Computed values

| crystal | symmetry | case | functional | remark | result |
|---|---|---|---|---|---|
| Co13Ga9 | C2/m, #12 | - | r2SCAN | - | electronic density of states at the Fermi level N(E_F) 0.58 per eV per atom |
| Ga2AlN3 | I-4m2, #119 | +1.6% [110] uniaxial strain | r2SCAN | without LO-TO splitting | highest optical phonon frequency at Γ 747 cm-1 |